DFT results

monoclinic beryllium tin fluoride (BeSnF4) in C2 | DFT (r2SCAN) | magnetic moment: 0.00 Bohr magnetons per atom
tetragonal ordered AgIn0.5Ga0.5Te2 in I-4 | DFT (r2SCAN) | magnetic moment: 0.00 Bohr magnetons per atom